{"compound": "intermetallic V12PtSn3", "space_group": "Pmmm, orthorhombic", "method": "r²SCAN", "5p orbital population per Sn atom (occupied states)": 3.3, "Sn 5p-band center vs. E_F (occupied states) [eV]": -3.50}
{"compound": "BaGa2Si2O8", "space_group": "P2_1/c, monoclinic", "method": "r²SCAN", "3p orbital population per Si atom (occupied states)": 0.9, "band center ε_3p − E_VBM of occupied Si states [eV]": -3.52, "2p orbital population per O atom (occupied states)": 5.1, "band center ε_2p − E_VBM of occupied O states [eV]": -2.07}